First-principles data

formula & symmetry & theory & result \\
\hline
ordered HfPdCuIn0.5Al0.5 & P-4m2 & DFT-r2SCAN & energy above hull 15 meV/atom; cohesive energy 4.88 eV/atom; states at Fermi level 0.36 per eV per atom; unenhanced Sommerfeld coefficient 3.40 mJ/(mol K²); density 10.76 g/cm³; formation energy with spin-orbit coupling -0.543 eV/atom \\
Al2MgRh3 & P4/mmm & DFT-r2SCAN & energy above hull 6 meV/atom; cohesive energy 5.21 eV/atom; states at Fermi level 0.20 per eV per atom; unenhanced Sommerfeld coefficient 2.88 mJ/(mol K²); density 7.84 g/cm³ \\
BaSrCu2As2 & P-3m1 & DFT-r2SCAN & energy above hull 1 meV/atom; cohesive energy 3.82 eV/atom; states at Fermi level 0.06 per eV per atom; unenhanced Sommerfeld coefficient 0.84 mJ/(mol K²); density 5.87 g/cm³ \\
NiRu2 & C2/c & DFT-r2SCAN & energy above hull 68 meV/atom; cohesive energy 5.68 eV/atom; states at Fermi level 1.01 per eV per atom; unenhanced Sommerfeld coefficient 7.11 mJ/(mol K²); density 11.51 g/cm³ \\
Cl6Cs2Cu2Na & C2/m & r²SCAN+U+rVV10 & energy above hull 52 meV/atom; states at Fermi level 0.49 per eV per atom; unenhanced Sommerfeld coefficient 12.9 mJ/(mol K²); density 3.39 g/cm³ \\
La4Pd7Au & P-1 & DFT-r2SCAN & energy above hull 83 meV/atom; cohesive energy 4.77 eV/atom; states at Fermi level 0.44 per eV per atom; unenhanced Sommerfeld coefficient 12.6 mJ/(mol K²); density 9.55 g/cm³; formation energy with spin-orbit coupling -0.786 eV/atom \\
SrCa5Zn6 & Cmmm & DFT-r2SCAN & energy above hull 36 meV/atom; cohesive energy 1.96 eV/atom; states at Fermi level 0.64 per eV per atom; unenhanced Sommerfeld coefficient 18.2 mJ/(mol K²); density 3.73 g/cm³ \\
YPd6Al & P4/mmm & DFT-r2SCAN & energy above hull 31 meV/atom; cohesive energy 4.77 eV/atom; states at Fermi level 0.60 per eV per atom; unenhanced Sommerfeld coefficient 11.36 mJ/(mol K²); density 9.87 g/cm³ \\
Ga6NiSr & P4/mmm & DFT-r2SCAN & energy above hull 21 meV/atom; cohesive energy 3.35 eV/atom; states at Fermi level 0.25 per eV per atom; unenhanced Sommerfeld coefficient 4.64 mJ/(mol K²); density 6.41 g/cm³ \\
Ni6RuPt & P4/mmm & DFT-r2SCAN & energy above hull 57 meV/atom; cohesive energy 4.97 eV/atom; states at Fermi level 1.04 per eV per atom; unenhanced Sommerfeld coefficient 19.68 mJ/(mol K²); density 11.43 g/cm³; formation energy with spin-orbit coupling 0.014 eV/atom \\
CoMg2Rh9 & P4/mmm & DFT-r2SCAN & energy above hull 66 meV/atom; cohesive energy 4.88 eV/atom; states at Fermi level 0.91 per eV per atom; unenhanced Sommerfeld coefficient 25.8 mJ/(mol K²); density 10.32 g/cm³ \\
Fe2Pt9Ru & P4/mmm & DFT-r2SCAN & energy above hull 29 meV/atom; cohesive energy 5.75 eV/atom; states at Fermi level 0.78 per eV per atom; unenhanced Sommerfeld coefficient 22.1 mJ/(mol K²); density 18.42 g/cm³; formation energy with spin-orbit coupling -0.174 eV/atom \\
AgAu4Hf & C2/m & DFT-r2SCAN & energy above hull 51 meV/atom; cohesive energy 4.14 eV/atom; states at Fermi level 0.48 per eV per atom; unenhanced Sommerfeld coefficient 6.72 mJ/(mol K²); density 16.5 g/cm³; formation energy with spin-orbit coupling -0.329 eV/atom \\
HfInPd2 & P4/mmm & DFT-r2SCAN & energy above hull 60 meV/atom; cohesive energy 4.91 eV/atom; states at Fermi level 0.48 per eV per atom; unenhanced Sommerfeld coefficient 4.56 mJ/(mol K²); density 11.61 g/cm³; formation energy with spin-orbit coupling -0.673 eV/atom \\
AlB2Ru5W2 & P4/mbm & DFT-r2SCAN & energy above hull 0.0 meV/atom; cohesive energy 6.74 eV/atom; states at Fermi level 0.21 per eV per atom; unenhanced Sommerfeld coefficient 4.9 mJ/(mol K²); density 12.41 g/cm³; formation energy with spin-orbit coupling -0.392 eV/atom \\
In4Sr3Zn2 & C2/m & DFT-r2SCAN & energy above hull 27 meV/atom; cohesive energy 2.47 eV/atom; states at Fermi level 0.40 per eV per atom; unenhanced Sommerfeld coefficient 8.55 mJ/(mol K²); density 5.50 g/cm³ \\
Br5Cl2Cs3Pu2 & I4/mmm & r²SCAN+rVV10 & energy above hull 84 meV/atom; cohesive energy 3.65 eV/atom; states at Fermi level 0.10 per eV per atom; unenhanced Sommerfeld coefficient 2.6 mJ/(mol K²); density 4.64 g/cm³; formation energy with spin-orbit coupling -1.926 eV/atom \\
Mn2TaTe6 & C2/m & r²SCAN+rVV10 & energy above hull 37 meV/atom; cohesive energy 3.75 eV/atom; states at Fermi level 0.39 per eV per atom; unenhanced Sommerfeld coefficient 8.28 mJ/(mol K²); density 7.16 g/cm³; formation energy with spin-orbit coupling -0.383 eV/atom \\
Au5Ga2Sb2 & P-1 & DFT-r2SCAN & energy above hull 66 meV/atom; cohesive energy 3.16 eV/atom; states at Fermi level 0.35 per eV per atom; unenhanced Sommerfeld coefficient 7.38 mJ/(mol K²); density 12.27 g/cm³; formation energy with spin-orbit coupling -0.061 eV/atom \\
La2Pt12Ga7 & P-6 & DFT-r2SCAN & energy above hull 37 meV/atom; cohesive energy 5.40 eV/atom; states at Fermi level 0.36 per eV per atom; unenhanced Sommerfeld coefficient 17.6 mJ/(mol K²); density 14.4 g/cm³; formation energy with spin-orbit coupling -0.799 eV/atom \\
Rh3Y4Zr & I4/mcm & DFT-r2SCAN & energy above hull 51 meV/atom; cohesive energy 5.49 eV/atom; states at Fermi level 0.87 per eV per atom; unenhanced Sommerfeld coefficient 16.48 mJ/(mol K²); density 6.99 g/cm³ \\
AlCoPdSc & F-43m & DFT-r2SCAN & energy above hull 24 meV/atom; cohesive energy 4.81 eV/atom; states at Fermi level 0.34 per eV per atom; unenhanced Sommerfeld coefficient 3.24 mJ/(mol K²); density 6.62 g/cm³ \\
Bi6InMg8 & R-3 & r²SCAN+rVV10 & energy above hull 30 meV/atom; cohesive energy 2.41 eV/atom; states at Fermi level 0.28 per eV per atom; unenhanced Sommerfeld coefficient 9.8 mJ/(mol K²); density 6.13 g/cm³; formation energy with spin-orbit coupling -0.235 eV/atom \\
BiCuHf & Pmma & r²SCAN+rVV10 & energy above hull 41 meV/atom; cohesive energy 4.63 eV/atom; states at Fermi level 0.51 per eV per atom; unenhanced Sommerfeld coefficient 3.60 mJ/(mol K²); density 11.14 g/cm³; formation energy with spin-orbit coupling -0.159 eV/atom \\